First-principles data

## Ti2FeNiSb2 (R3m), temp. 600 K
DFT (r2SCAN) results
phonon frequency below which 50% of the heat is carried for a grain size of 100 nm: 90 cm-1
phonon frequency below which 90% of the heat is carried for a grain size of 100 nm: 157 cm-1

## CdAs2 (P41212), at 600 K
r2SCAN+rVV10 results
phonon frequency below which 50% of the heat is carried for a grain size of 100 nm: 33 cm-1
phonon frequency below which 90% of the heat is carried for a grain size of 100 nm: 96 cm-1

## Gd3(BO3)2F3 (C2/c), at 300 K
DFT (r2SCAN) results
phonon frequency below which 50% of the heat is carried for a grain size of 100 nm: 59 cm-1
phonon frequency below which 90% of the heat is carried for a grain size of 100 nm: 285 cm-1

## Li2O (P42/mnm), temp. 600 K
DFT (r2SCAN) results
phonon frequency below which 50% of the heat is carried for a grain size of 100 nm: 211 cm-1
phonon frequency below which 90% of the heat is carried for a grain size of 100 nm: 401 cm-1